DFT results

formula, space group, system, functional, maximum distance from Ag to its first-shell neighbors [Å], out-of-plane strain ε_⊥ for the (001) orientation [%]
Li3Ag2Cu, Amm2, -1% isotropic strain within the (001) plane, r²SCAN, 2.886, 1.094